Calculated properties

crystal, space group, case, functional, result
AgMnSe2, R3m, -, PBEsol+DMFT, max. long-lived d moment (PM state) 3.798 Bohr magnetons; maximum short-time (τ = 0) d-shell moment 3.942 Bohr magnetons
Mn2TiSe4, Cm, "(010) surface, 3.5 Å film", PBEsol+DMFT, max. long-lived d moment (PM state) 4.772 Bohr magnetons; maximum short-time (τ = 0) d-shell moment 4.796 Bohr magnetons
TiPtPdZn, I-4m2, at the lattice parameters of ScPtPdZn, PBEsol+DMFT, max. long-lived d moment (PM state) 0.197 Bohr magnetons; maximum short-time (τ = 0) d-shell moment 1.615 Bohr magnetons; effective mass enhancement 1.149
PdSnF6, R-3m, -, PBEsol+DMFT, max. long-lived d moment (PM state) 0.016 Bohr magnetons; maximum short-time (τ = 0) d-shell moment 1.027 Bohr magnetons
Cu2CrGeSe4, I-42m, at the lattice parameters of Cu2CrSiSe4, PBEsol+DMFT, max. long-lived d moment (PM state) 4.360 Bohr magnetons; maximum short-time (τ = 0) d-shell moment 4.441 Bohr magnetons
manganese dichloride, P21, at the lattice parameters of CrCl2, PBEsol+DMFT, max. long-lived d moment (PM state) 4.873 Bohr magnetons; maximum short-time (τ = 0) d-shell moment 4.886 Bohr magnetons
PtRh4, I4/m, -, PBEsol+DMFT, max. long-lived d moment (PM state) 0.139 Bohr magnetons; maximum short-time (τ = 0) d-shell moment 1.319 Bohr magnetons; effective mass enhancement 1.200
ScPd2In2, P-3m1, "(0001) face, 10.9 Å thick film", PBEsol+DMFT, max. long-lived d moment (PM state) 0.015 Bohr magnetons; maximum short-time (τ = 0) d-shell moment 0.726 Bohr magnetons; effective mass enhancement 1.003